First-principles data

a-B40Ni50W10; DFT (r2SCAN) (remark: a learned potential made the glass; this method failed its lab check); total thermal conductivity λ at T = 100 K 1.83 W/(m K); total thermal conductivity λ at T = 150 K 2.61 W/(m K); total thermal conductivity λ at T = 200 K 3.33 W/(m K); total thermal conductivity λ at T = 250 K 4.03 W/(m K); total thermal conductivity λ at T = 400 K 6.14 W/(m K); total thermal conductivity λ at T = 500 K 7.55 W/(m K)